r2SCAN+rVV10 with HSE06 band edges predicts that Li on Zn's site in HgZn3Se4 (space group Pmn21) (site 4b at 0.25 0.34 0.49, in the growth that favours it most) has a defect formation energy at mid-gap of 0.06 eV.
r2SCAN+rVV10 with HSE06 band edges gives N on the Se site in monoclinic Sr<sub>6</sub>SeS<sub>5</sub> (space group C2/m) (at the chemical potential limit most favorable to the defect) a defect formation energy at mid-gap of 1.43 eV.
r2SCAN+rVV10 with HSE06 band edges gives the Br self-interstitial in tetragonal PrOBr (space group P4/nmm) (at the chemical potential limit most favorable to the defect) a defect formation energy at mid-gap of 4.21 eV.
r2SCAN with HSE06 band edges predicts that interstitial H in Hf7ZrO16 (space group P-1) (in the growth that favours it most) has a defect formation energy at mid-gap of 1.07 eV.
r2SCAN with HSE06 band edges predicts that a P vacancy in monoclinic Sr<sub>2</sub>P<sub>2</sub>S<sub>6</sub> (space group P2<sub>1</sub>/c) (at the chemical potential limit most favorable to the defect) (remark: further charges may be stable) has a defect formation energy at mid-gap of 1.72 eV.
r2SCAN with HSE06 band edges predicts that a Ca vacancy in hexagonal CaGa<sub>2</sub>P<sub>2</sub> (space group P6<sub>3</sub>/mmc) (at the chemical potential limit most favorable to the defect) (remark: further charges may be stable) has a defect formation energy at mid-gap of -0.04 eV.
r2SCAN with HSE06 band edges gives Ge vacancy in Cd2GeP4 (space group Pnma) (in the growth that favours it most) (remark: further charges may be stable) a defect formation energy at mid-gap of 1.59 eV.
r2SCAN with HSE06 band edges gives Y on the Ba site in orthorhombic Ba<sub>2</sub>Sn (space group Pnma) (Wyckoff position 4c at (0.15, 0.25, 0.58), growth conditions giving the defect its lowest formation energy) (remark: further charges may be stable) a defect formation energy at mid-gap of 0.05 eV.
r2SCAN with HSE06 band edges predicts that Ba on the Rb site in monoclinic RbGaCr<sub>2</sub>O<sub>8</sub> (space group C2/m) (μ<sub>i</sub> fixed by the host's decomposition phases) (remark: further charges may be stable) has a defect formation energy at mid-gap of 0.27 eV.
r2SCAN with HSE06 band edges predicts that an O vacancy in rhombohedral Ag<sub>3</sub>NSeO<sub>3</sub> (space group R3c) (μ<sub>i</sub> fixed by the host's decomposition phases) (remark: further charges may be stable) has a defect formation energy at mid-gap of -0.05 eV.
r2SCAN with HSE06 band edges predicts that H at an interstitial site in orthorhombic Na<sub>2</sub>LuMoO<sub>4</sub>(PO<sub>4</sub>) (space group Ibca) (at the chemical potential limit most favorable to the defect) (remark: further charges may be stable) has a defect formation energy at mid-gap of 0.25 eV.
r2SCAN with HSE06 band edges gives a Li vacancy in monoclinic Li<sub>2</sub>HfO<sub>3</sub> (space group C2/c) (crystallographic site 4e at (0, 0.92, 0.25), synthesis conditions most favoring the defect) (remark: further charges may be stable) a defect formation energy at mid-gap of 0.12 eV.
r2SCAN+rVV10 with HSE06 band edges gives interstitial Te in BiSb7Te12 (space group C2/m) (in the growth that favours it most) (remark: further charges may be stable) a defect formation energy at mid-gap of 1.90 eV.
r2SCAN+rVV10 with HSE06 band edges gives Sr on Ag's site in chalcopyrite AgInSe2 (space group I-42d) (in the growth that favours it most) (remark: further charges may be stable) a defect formation energy at mid-gap of 1.04 eV.
r2SCAN+rVV10 with HSE06 band edges predicts that a Te vacancy in tetragonal ordered Hg<sub>0.4</sub>Cd<sub>0.4</sub>Zn<sub>0.2</sub>Te (space group I-4m2) (Wyckoff position 2c at (0, 0.5, 0.25), growth conditions giving the defect its lowest formation energy) (remark: further charges may be stable) has a defect formation energy at mid-gap of 1.18 eV.
r2SCAN with HSE06 band edges gives C on the O site in triclinic Pb<sub>5</sub>Ti<sub>5</sub>O<sub>14</sub> (space group P1) (Wyckoff position 1a at (0.42, 0.78, 0.89), chemical potentials most favourable to the defect) (remark: further charges may be stable) a defect formation energy at mid-gap of 3.00 eV.
r2SCAN+rVV10 with HSE06 band edges predicts that Sb on La's site in LaSbS2Br2 (space group P21/c) (site 4e at 0.38 0.62 0.26, in the growth that favours it most) (remark: further charges may be stable) has a defect formation energy at mid-gap of 0.59 eV.
r2SCAN with HSE06 band edges gives the O self-interstitial in monoclinic InSbO<sub>4</sub> (space group P2<sub>1</sub>/c) (at the chemical potential limit most favorable to the defect) (remark: further charges may be stable) a defect formation energy at mid-gap of 3.39 eV.
r2SCAN with HSE06 band edges gives Sn vacancy in inverse spinel Zn2SnO4 (space group Imma) (in the growth that favours it most) (remark: further charges may be stable) a defect formation energy at mid-gap of 6.16 eV.
r2SCAN with HSE06 band edges gives N on the S site in triclinic Cu<sub>6</sub>As<sub>4</sub>S<sub>9</sub> (space group P1) (Wyckoff position 1a at (0.25, 0.49, 1.01), chemical potentials most favourable to the defect) a defect formation energy at mid-gap of 1.90 eV.
r2SCAN with HSE06 band edges gives H at an interstitial site in orthorhombic AgPS (space group Pnma) (at the chemical potential limit most favorable to the defect) a defect formation energy at mid-gap of 1.53 eV.
r2SCAN+rVV10 with HSE06 band edges gives an Al vacancy in rhombohedral CdAlSbTe (space group R3m) (at the chemical potential limit most favorable to the defect) (remark: further charges may be stable) a defect formation energy at mid-gap of 2.19 eV.
r2SCAN with HSE06 band edges predicts that a Be vacancy in tetragonal ZnBeSe<sub>2</sub> (space group I-42d) (at the chemical potential limit most favorable to the defect) (remark: further charges may be stable) has a defect formation energy at mid-gap of 0.25 eV.
r2SCAN+rVV10 with HSE06 band edges gives N on Se's site in MgCd4Se5 (space group I-4) (site 8g at 0.1 0.8 0.76, in the growth that favours it most) a defect formation energy at mid-gap of 2.74 eV.